crystal	symmetry	case	functional	total magnetic moment per atom [μB per atom]
tetragonal GdSeF	#129	-	r²SCAN	0.0
HfVSe2S2	P3m1	4 + 4 superlattice	rMS-RPBEl	0.2